First-principles data

1. C12H10O2S2 (space group P21/c, No. 14): r2SCAN+rVV10 cell volume (52 atoms) 531.4 Å³, volume per atom 10.22 Å³
2. W5MoN6 (space group P3m1, No. 156): r2SCAN cell volume (12 atoms) 140.2 Å³
3. ScIrCoAl (space group I-4m2, No. 119): PBEsol cell volume (8 atoms) 111.1 Å³
4. CaFeCoC2 (space group I-4m2, No. 119): MS-PBEl cell volume (Z = 2) 116.8 Å³
5. lithium peroxide (space group P42/mnm, No. 136): HSE06 cell volume (8 atoms) 77.68 Å³
6. orthorhombic tridymite (silica) (space group C2221, No. 20): non-SCC DFTB (tight binding) cell volume (24 atoms) 333.7 Å³
7. FeRhNi4 (space group Amm2, No. 38): HISS (remark: doubtful) cell volume 151.0 Å³, number of atoms in the cell 12
8. Cd3Ga3As3SeS2 (space group Cm): PBE0 cell volume 588.6 Å³, number of atoms in the cell 24
9. InGa3S4 (space group P3m1, No. 156): PBE+D3(BJ) cell volume 180.8 Å³, number of atoms in the cell 8
10. Ag2InAlSe4 (space group I-4, No. 82): r2SCAN+rVV10 cell volume 414.7 Å³, number of formula units Z 2
11. SrEu2C18 (space group P4/mmm, No. 123): PBE+U cell volume (21 atoms) 270.7 Å³, volume per atom 12.89 Å³
12. LiNiSb (space group P63/mmc, No. 194): r2SCAN cell volume 208.2 Å³, number of formula units Z 4